When Rb2PoBr6 (#84) is calculated with r2SCAN+rVV10, the ρ_calc is 3.87 g/cc and the cohesive energy E_c is 2.65 eV per atom.
As measured, KSCN (Pbcm) has a formation enthalpy of -200 kJ/mol, or -0.518 eV/atom. We ran r2SCAN+rVV10 on orthorhombic potassium sulfocyanate and found that its formation energy from the elements is -0.54 eV per atom.
We ran PBE on lanthanum copper oxide (#64) and found that its formation energy from the elements is -2.55 eV per atom.
When cadmium metaarsenate (#162) is calculated with DD-r2SCANH with spin-orbit coupling, the calculated band gap is 5.47 eV.